First-principles data

Crystal & Symmetry & Method & Result \\
\hline
NiHAsO4·H2O & Cmc21 & r2SCAN+U & volumetric mass density 3.25 g/cm³; energy relative to competing phases 17 meV per atom \\
Sr3PBr3 & Pm-3m, cubic & r2SCAN+rVV10 & volumetric mass density 3.78 g/cm³; energy relative to competing phases 8 meV per atom; cohesive energy 4.06 eV per atom \\